DFT results

At the DFT (PBEsol) level, TaCoPtAl5 (Pmm2) shows a volume of the unit cell (Z = 1) of 114.7 Å³ and a volume per atom of 14.34 Å³.